DFT results

Within r2SCAN, a (0 0 1) slab of ErMn₂Si₂ [I4/mmm] is found to have an O adsorption energy (r2SCAN) of -2.02 eV, a N adsorption energy (r2SCAN) of -1.84 eV and a r2SCAN adsorption energy of N relative to that of O of 0.185 eV.